[HSEsol] TaHfMg3N5 (P-1): conventional cell volume = 209.2 Å³, number of formula units Z = 2
[DFT (LDA)] Cd3SnSe3Te (P4mm): conventional cell volume = 192.2 Å³, number of atoms in the cell = 8
[DFT-PBE] indium metaphosphate (Cc): conventional cell volume = 723.8 Å³, number of atoms in the cell = 52, volume per atom = 13.92 Å³
[r2SCAN+rVV10] PdTe5 (P2/m): conventional cell volume (6 atoms) = 171.9 Å³, volume per atom = 28.65 Å³
[MS-PBEl] niobium monoselenide (P-6m2): conventional cell volume = 35.17 Å³, number of formula units Z = 1
[N12] ZnPtTaLi (F-43m): conventional cell volume = 227.6 Å³, number of formula units Z = 4
[DFT (r2SCAN)] Cs2ScW3O12 (R-3m): conventional cell volume (hexagonal axes) = 852.1 Å³, number of formula units Z = 3
[SevenNet-0 (machine-learned potential)] cadmium germanium phosphide (P-4m2): conventional cell volume (Z = 1) = 92.67 Å³, volume per atom = 23.17 Å³
[DFT (r2SCAN)] AlZn3Zr4 (P4/mmm): conventional cell volume (Z = 1) = 148.3 Å³
[DFT (r2SCAN)] rutile tin dioxide (P42/mnm): conventional cell volume (Z = 2) = 72.66 Å³
[DFT-PBEsol] Cd2Sn4Se5Te (P3m1): conventional cell volume (12 atoms) = 309.4 Å³
[DFT-PBE] PbSi2 (P3m1): conventional cell volume = 161.7 Å³, number of atoms in the cell = 6